{"formula": "MgZnAsF", "sg": "P3m1", "xc": "PBE+D3(BJ)-ATM", "volume of the conventional unit cell [Å³]": 81.36, "number of formula units Z": 1}
{"formula": "LuZr2N3", "sg": "I4/mmm", "xc": "DFT-PBEsol", "volume of the conventional unit cell (Z = 2) [Å³]": 145.2, "volume per atom [Å³]": 12.10}
{"formula": "Ag₃ScLa₂", "sg": "P4/mmm, No. 123", "xc": "DFT-PBEsol", "volume of the conventional unit cell (Z = 1) [Å³]": 142.0, "volume per atom [Å³]": 23.66}
{"formula": "GaGe₂Sb", "sg": "I4̄2d, No. 122", "xc": "DFT-HSE06", "volume of the conventional unit cell [Å³]": 418.5, "number of formula units Z": 4, "volume per atom [Å³]": 26.15}
{"formula": "Pd2Ge", "sg": "P63/mmc", "xc": "PET-OMat-S (machine-learned potential)", "volume of the conventional unit cell [Å³]": 91.97, "number of atoms in the cell": 6}
{"formula": "Ga₁₂InAg₆", "sg": "R3̄m, No. 166", "xc": "DFT-r2SCAN", "volume of the conventional unit cell (hexagonal axes, 57 atoms) [Å³]": 1073}
{"formula": "Ga₂YGdO₆", "sg": "Pmc2₁, No. 26", "xc": "DFT-r2SCAN", "volume of the conventional unit cell (Z = 2) [Å³]": 222.0, "volume per atom [Å³]": 11.10}
{"formula": "dhcp Pd", "xc": "WC", "volume of the conventional unit cell (4 atoms) [Å³]": 58.91, "volume per atom [Å³]": 14.73}